DFT results

Task: estimate the r²SCAN result for Na3Sc(BO3)2 (P21/c).
Answer: Cv (T = 50 K) 35 J/(mol K), Cv (T = 100 K) 101 J/(mol K), Cv (T = 200 K) 173 J/(mol K), Cv (T = 298 K) 209 J/(mol K), Cv (T = 600 K) 262 J/(mol K) and Cv (T = 1000 K) 283 J/(mol K)

Task: estimate the r2SCAN+U result for Fe(SeO$_{4}$)F (C2/c, no. 15).
Answer: Cv (T = 50 K) 21.7 J/(mol K), Cv (T = 100 K) 58.1 J/(mol K), Cv (T = 200 K) 105.0 J/(mol K), Cv (T = 298 K) 129.5 J/(mol K), Cv (T = 600 K) 158.9 J/(mol K) and Cv (T = 1000 K) 168.0 J/(mol K)